Simulation summary

Within hybrid DFT (HSE06), Mg3HgS4 (Cmmm) (+1.8% shear strain between [100] and [010]) is found to have a computed E$_g$^dir of 1.149 eV, an energy relative to the unstrained structure of 0.860 meV per atom and a τ of 0.826 GPa.

ZnGeF6 (P-31c) (at 600 K) was studied in DFT (r2SCAN), where its phonon thermal conductivity along the a axis equals 2.3 W/m·K, its κ$_L$,b equals 2.3 W/m·K and its phonon thermal conductivity parallel to c equals 3.1 W/m·K.